compound & symmetry & case & theory & result \\
\hline
NiAg3Cu4 & P2/m & - & PBEsol & N(E) within ~0.2 eV of E$_{F}$ 0.404 states/eV per atom; Hill-averaged shear modulus G$_{H}$ 49.30 GPa; VRH Young's modulus 133.4 GPa; Poisson's ratio ν$_{H}$ in the Hill approximation 0.353; polycrystalline longitudinal sound velocity 4.664 km/s; v$_{t}$ (polycrystal) 2.223 km/s \\
Hf3Au & Pm-3n & - & LDA & N(E) within ~0.2 eV of E$_{F}$ 0.989 states/eV per atom \\
GaB & R3m, no. 160 & - & LDA & N(E) within ~0.2 eV of E$_{F}$ 0.204 states/eV per atom; mean Fermi speed 12.57 10⁵ m/s \\
cubic LaTiO$_{3}$ & - & at p = 16 GPa & LDA & N(E) within ~0.2 eV of E$_{F}$ 0.342 states/eV per atom \\
TaGeW$_{2}$Si$_{2}$ & Amm2, no. 38 & - & PBEsol & N(E) within ~0.2 eV of E$_{F}$ 0.552 states/eV per atom \\
Pd2Ni2Al & I4/mmm & - & SCAN & N(E) within ~0.2 eV of E$_{F}$ 0.620 states/eV per atom; electron spin polarization in an energy window around E$_{F}$ -50.83 %; largest atomic spin magnetic moment 0.725 Bohr magnetons \\
TiMo2Al & F-43m & (110) surface, 11.0 Å film & r²SCAN+rVV10 & N(E) within ~0.2 eV of E$_{F}$ 0.685 states/eV per atom \\
Ni$_{3}$In$_{2}$ & P$\bar{3}$m1, no. 164 & - & LDA & N(E) within ~0.2 eV of E$_{F}$ 0.820 states/eV per atom \\
Sn2ZrS3Te3 & P3m1 & - & optB86b-vdW & N(E) within ~0.2 eV of E$_{F}$ 0.354 states/eV per atom \\
layered perovskite Sr2MoO4 & I4/mmm & +2% uniaxial strain along [001] & r2SCAN & N(E) within ~0.2 eV of E$_{F}$ 0.300 states/eV per atom; elastic strain energy 3.367 meV atom⁻¹; uniaxial tensile stress (negative in compression) 3.841 GPa \\
Nb2Pd & I4/mcm & -1.6% biaxial strain in the (001) plane & MS2 & N(E) within ~0.2 eV of E$_{F}$ 1.094 states/eV per atom \\
Zr5Se4 & I4/m & - & LDA (VWN) & N(E) within ~0.2 eV of E$_{F}$ 0.678 states/eV per atom \\
γ-MoC & P-6m2 & +1% uniaxial strain along [1-100] & SCAN & N(E) within ~0.2 eV of E$_{F}$ 0.198 states/eV per atom; mean Fermi speed 5.788 10⁵ m/s; elastic strain energy 2.056 meV atom⁻¹; uniaxial tensile stress (negative in compression) 5.733 GPa \\
MgSc$_{2}$CSb & P4/mmm, no. 123 & - & SCAN & N(E) within ~0.2 eV of E$_{F}$ 0.369 states/eV per atom \\
Zr3Ti3SiAs2 & P-62m & (10-10) surface, 17.9 Å film & HSE06 & N(E) within ~0.2 eV of E$_{F}$ 0.486 states/eV per atom \\
La$_{2}$PtPd$_{2}$ & Immm, no. 71 & - & HSEsol & N(E) within ~0.2 eV of E$_{F}$ 0.454 states/eV per atom \\